Calculated properties

PET-OMat-S (machine-learned potential) run on trigonal CaInVF6 (calcium indium vanadium fluoride) in P312, No. 149, -2.25% uniaxial strain parallel to [0001] finished: frequency of the lowest Γ-point optical mode (negative values denote imaginary frequencies) = 59.53 cm^-1